{"compound": "praseodymium oxytelluride", "space_group": "I4/mmm", "method": "DFT (r2SCAN)", "unit cell volume (Z = 2) [Å³]": 219.3}
{"compound": "AgInBi", "space_group": "Imm2", "method": "DFT (r2SCAN)", "volume of the conventional unit cell (Z = 2) [Å³]": 150.6}
{"compound": "Fe1 Mg1 Ni1 Se4 Sn1", "space_group": "Pmm2", "method": "r2SCAN+rVV10", "unit-cell volume [Å³]": 173.2, "number of atoms in the cell": 8, "volume per atom [Å³]": 21.65}
{"compound": "In1 N4 Zr3", "space_group": "Pm-3m", "method": "DFT (r2SCAN)", "volume of the conventional unit cell [Å³]": 98.90, "number of atoms in the cell": 8}